DFT results

Within r2SCAN meta-GGA, ZnPd2Y in P63/mmc is found to have an unscreened Drude plasma energy of 4.75 eV, a lowest principal unscreened plasma frequency of 3.94 eV, a lowest plasmon excitation energy of 9.13 eV, a quasi-static Q_LSPR (−ε_1/ε_2) at 633 nm of 0.52, a solar absorptance α_s (opaque) of 38 % and a VLT (10 nm film) of 44 %. a Mo7Nb3(101) slab in C2/m was studied in r²SCAN+rVV10, where its surface energy per unit area equals 3.2 J/m2. TaKO3 in Cmmm was studied in PET-OMAD-S (machine-learned potential), where its relative energy E_rel (reference: Pm-3m structure) equals 38.69 meV atom⁻¹. Within r2SCAN meta-GGA, a ScCuSrTe3(201) slab in Pnma is found to have a surface energy per unit area of 0.5 J/m2. Pd3Ta4Se12 in C2/m was studied in r²SCAN+rVV10, where its g(E_F) equals 0.36 per eV per atom. Within r²SCAN+rVV10, Cu3FrS2 in P-3m1 is found to have an in-plane (ab) hole effective mass of 0.73 mₑ and a hole mass parallel to the c-axis of 2.6 mₑ. a Pd5ZrSc4(110) slab in P4/mmm (9.1 Å thick film) was studied in BLYP, where its density of states N(E) averaged over approximately E_F ± 0.2 eV equals 0.795 states/eV per atom. Within r2SCAN meta-GGA, Hf4Fe in I4/m (at 6 GPa) is found to have a length of lattice vector a of 7.639 Å, a unit cell dimension c of 3.203 Å, a density of 13.68 g/cm3 and a mean nearest-neighbor separation of 2.696 Å.